DFT results

Formula  Symmetry  Method  Result
alpha-Sn  Fd-3m  r2SCAN  volume of the unit cell (8 atoms) 282.9 Å³
InGa₂AlP₄  P4̄m2  PBEsol  volume of the unit cell 171.3 Å³; number of formula units Z 1
Y2Pt3Cu14  R-3m  r2SCAN  volume of the unit cell (hexagonal axes) 815.7 Å³; number of atoms in the cell 57
ordered PbSe₀.₆Te₀.₄  C2/m  PBE  volume of the unit cell (20 atoms) 640.7 Å³